Computed values

Task: estimate the r2SCAN meta-GGA result for TaIrAl2 (P4/mmm).
Answer: energy above the convex hull 74 meV atom⁻¹, cohesive energy 6.24 eV per atom, density of states at the Fermi energy 0.23 per eV per atom, unenhanced Sommerfeld coefficient γ 2.16 mJ/(mol K²), crystallographic density D_x 11.85 g/cc and formation energy with SOC -0.658 eV per atom

Q: What does r2SCAN meta-GGA give for Zr2WMo3 (R-3m)?
A: The energy above the convex hull is 3 meV atom⁻¹, the cohesive energy is 6.17 eV per atom, the density of states at the Fermi energy is 0.48 per eV per atom, the unenhanced Sommerfeld coefficient γ is 6.84 mJ/(mol K²), the crystallographic density D_x is 9.88 g/cc and the formation energy with SOC is -0.123 eV per atom.

Task: estimate the r2SCAN meta-GGA result for tetragonal barium zinc gallium germanide (Ba₂Zn₄Ga₃Ge) (P4̄m2, tetragonal).
Answer: energy above the convex hull 67 meV atom⁻¹, cohesive energy 2.61 eV per atom, density of states at the Fermi energy 0.45 per eV per atom, unenhanced Sommerfeld coefficient γ 10.5 mJ/(mol K²) and crystallographic density D_x 6.20 g/cc

Q: What does r2SCAN meta-GGA give for D019 Co₃Pt?
A: The energy above the convex hull is 0.0 meV atom⁻¹, the cohesive energy is 5.08 eV per atom, the density of states at the Fermi energy is 0.49 per eV per atom, the unenhanced Sommerfeld coefficient γ is 4.64 mJ/(mol K²), the crystallographic density D_x is 12.87 g/cc and the formation energy with SOC is -0.112 eV per atom.

Task: estimate the r2SCAN meta-GGA result for ZrTi5Fe6 (Cmmm).
Answer: energy above the convex hull 58 meV atom⁻¹, cohesive energy 4.92 eV per atom, density of states at the Fermi energy 0.19 per eV per atom, unenhanced Sommerfeld coefficient γ 5.3 mJ/(mol K²) and crystallographic density D_x 6.98 g/cc

Q: What does r2SCAN meta-GGA give for Ba4Rh3O10 (P21/c)?
A: The energy above the convex hull is 0.0 meV atom⁻¹, the cohesive energy is 5.11 eV per atom, the density of states at the Fermi energy is 0.26 per eV per atom, the unenhanced Sommerfeld coefficient γ is 10.2 mJ/(mol K²) and the crystallographic density D_x is 6.65 g/cc.

Task: estimate the r2SCAN meta-GGA result for orthorhombic Mg₃PtIn intermetallic (Pmmn, orthorhombic).
Answer: energy above the convex hull 50 meV atom⁻¹, cohesive energy 3.12 eV per atom, density of states at the Fermi energy 0.33 per eV per atom, unenhanced Sommerfeld coefficient γ 3.90 mJ/(mol K²), crystallographic density D_x 6.23 g/cc and formation energy with SOC -0.468 eV per atom

Task: estimate the r2SCAN meta-GGA result for orthorhombic Sc₆PtCu₅ intermetallic (Cmmm, orthorhombic).
Answer: energy above the convex hull 0.0 meV atom⁻¹, cohesive energy 4.57 eV per atom, density of states at the Fermi energy 0.60 per eV per atom, unenhanced Sommerfeld coefficient γ 17.0 mJ/(mol K²), crystallographic density D_x 6.34 g/cc and formation energy with SOC -0.462 eV per atom